Simulation summary

| Formula | Symmetry | Functional | Result | observed |
|---|---|---|---|---|
| orthorhombic Cl2V | No. 51 | HSE06 | calculated least direct gap 3.40 eV; density 2.81 g/cm³ | Cl2V (hexagonal, P-3m1): density = 3.09 g/cm³ |
| YAP (AlO3Y) | - | HSE06 | calculated least direct gap 7.36 eV | - |